Q: What does TASK give for MnVF6 (space group R-3, #148) (remark: other calculations of this phase find no net moment)?
A: The net moment is 6.0 μB/formula unit.

Task: estimate the DFT (r2SCAN) result for Cu2CdHfS4 (space group P-42m).
Answer: net moment per formula unit 0.00 μB